## CuMn(CO₃)₂ (space group P2₁/c)
G0W0@HSE06 results
minimum direct quasiparticle gap within a single spin channel (G_0W_0, HSE06 starting point): 4.56 eV
energy separation between spin-up and spin-down conduction band minima from one-shot GW on HSE06: 0.00 eV
Eg (G0W0/HSE06): 4.48 eV
VBM exchange splitting ΔEex (G₀W₀/HSE06): 0.00 eV